| compound | space group | theory | superconducting gap variation across the Fermi surface (r2SCAN, SOC-corrected where applicable) [%] | clean-limit λL (r2SCAN, SOC-corrected where applicable) [nm] | clean-limit coherence length (r2SCAN, with any SOC correction) [nm] | electron–phonon coupling constant times mean square phonon energy (r2SCAN, including any spin–orbit correction) [meV²] | α²F-weighted log-average phonon energy from r2SCAN, including any correction for SOC [meV] |
|---|---|---|---|---|---|---|---|
| Nb3Mo | Fm-3m | DFT-r2SCAN | 32 | 31 | 76 | 279 | 14.0 |